compound & space group & case & functional & remark & result \\
\hline
Zn2TiO4 & P4322 & neutral Zn vacancy, site 4a at 0 0.24 0, Zn-rich & DFT-r2SCAN & - & formation energy 5.35 eV \\
ordered In$_{0.25}$Al$_{0.75}$P$_{0.75}$Sb$_{0.25}$ & Pmm2, #25 & ε$_{biax}$ = +3% in the (001) plane & DFT (LDA) & - & energy relative to the unstrained cell 13.02 meV/atom; mean in-plane stress, positive in tension 2.919 GPa \\
LaCuZn & P$\bar{6}$2m, #189 & - & DFT-r2SCAN & - & interband ε2 (3 eV) 7.7; interband ε2 (5 eV) 7.2 \\
NiAuZn & Cm, #8 & - & DFT-r2SCAN & - & formation energy -0.13 eV per atom \\
triclinic O7P2U & P1 & - & r2SCAN+U & - & elastic constant (C24) 0.2 GPa; elastic constant (C25) -4.2 GPa; elastic constant (C26) 2.2 GPa; elastic constant (C34) 0.4 GPa; elastic constant (C35) 1.1 GPa; elastic constant (C36) 0.0 GPa \\
ordered MgTe$_{0.75}$Se$_{0.25}$ & P$\bar{4}$m2, #115 & - & r2SCAN and r2SCAN+rVV10 & signs depend on the cell's orientation & Pockels coefficient (r13) -0.93 pm/V; Pockels coefficient (r51) -0.88 pm/V \\
Nb$_{2}$Au & P4/nmm, #129 & - & DFT-r2SCAN & - & states at the Fermi level 0.77 per eV per atom \\
C15 TaV$_{2}$ & - & uniaxial ε_[110] = -3%, ε$_{⊥}$ = 0 & PET-OMat-S (machine-learned potential) & - & lowest optical phonon at the zone centre (negative if imaginary) 152.7 cm⁻¹ \\
TiVSb & Pmmn, #59 & - & DFT-r2SCAN & - & formation energy -0.42 eV per atom \\
Ba3YTi2O9 & P-3m1 & - & DFT-r2SCAN & - & bulk modulus 135 GPa \\
CuCo$_{4}$GaS$_{8}$ & F$\bar{4}$3m, #216 & (110) surface plane, top layer 2 S, then 2 Co, from the bulk band edges & DFT-HSE06 & - & surface electron affinity 4.91 eV \\
WMo$_{8}$ & I4/mmm, #139 & +3.6% (100) biaxial strain, out-of-plane dimension fixed & DFT-PBEsol & - & lowest optical phonon at the zone centre (negative if imaginary) 107.9 cm⁻¹ \\
NaRhSe$_{2}$ & R3m, #160 & chlorine substituting for selenium (ClSe) (site 1 of 2), doped with 25% chlorine & MGGAC & - & net spin moment of the cell 1 μB; largest spin moment on one atom 0.888 μB \\
baddeleyite-type TiO2 & P21/c & interstitial Ti & r2SCAN with HSE06 band edges & further charges may be stable & unpaired electrons (charge +4) 0.00; unpaired electrons (charge +3) 1; unpaired electrons (charge +1) 1; unpaired electrons (charge 0) 0.00 \\
F as an interstitial at the interface of SiO2 on Si0.5Ge0.5(001) & - & 0.81×10¹⁴ per cm² & DFT-r2SCAN & another sort of site lies lower; includes band bending; an idealized interface; this method failed its lab check & potential step from the dopant (rise of SiO2's bands against Si0.5Ge0.5's) 0.26 eV \\
BaZnO$_{2}$ & P3$_{1}$21, #152 & - & PBEsol, with HSE06's band energies & - & momentum relaxation time of holes 4 fs; hole mobility along c, where the crystal is tetragonal, trigonal or hexagonal 1 cm²/(V s); hole mobility from full matrix elements, along the best axis 2 cm²/(V s); size of the Seebeck coefficient with 10¹⁸ holes per cm³, by that model 670 μV/K; holes' density-of-states mass on HSE06's bands 4.84 mₑ; electron mobility in the basal plane, where the crystal is tetragonal, trigonal or hexagonal 61 cm²/(V s) \\
ZnAlAsSe & R3m, #160 & nickel substituting for aluminum (NiAl) & r2SCAN, against HSE06's band edges & - & defect's acceptor level, above the valence-band top 1.01 eV; defect's deepest level, from the nearer band edge 1.01 eV \\
BaZr4Se8 & R-3m & - & r2SCAN+rVV10 & - & field gradient Vzz (Ba) -7.73 ×10²¹ V/m²; field gradient's asymmetry (Ba) 0.00; quadrupole coupling size (Ba) 44.1 MHz; highest NQR line (Ba) 22.1 MHz \\
ZrSiO$_{4}$ & I4$_{1}$/amd, #141 & fluorine-yttrium pair (FO–YZr) & PBE0 & the host may rearrange around F_O–Y_Zr(-2); the host may rearrange around F_O(-1) & binding energy (positive if they attract) (F_O(-1) + Y_Zr(-1) → F_O–Y_Zr(-2)) -0.13 eV \\
YSc3 & Imm2 & - & DFT-r2SCAN & - & site moments (Y) 0.31 μB \\
FrBiPo2 & R-3m & - & r2SCAN+rVV10 & - & electron effective mass 0.10 electron masses \\
Ba2IrO5 & Pnma & - & DFT-r2SCAN & not an altermagnet & spin polarisation of a current along its best direction 0.00 %; largest altermagnetic splitting 0.00 eV; mean altermagnetic splitting 0.000 eV \\
Y$_{3}$Ge$_{6}$N$_{11}$ & P4bm, #100 & - & r2SCAN with independent particles and HSE06's gap & - & Abbe number 26.0; spread of the onset of absorption between polarisations 0.08 eV; electronic permittivity by independent particles 4.98; limiting solar efficiency of a film 500 nm thick 0.0 %; absorption coefficient at 589 nm 0.00 per μm \\
NiB & Pnma, #62 & - & SCAN & - & density of states within about 0.2 eV of the Fermi level 0.357 states/eV per atom; energy relative to the Cmcm structure 9.28 meV/atom \\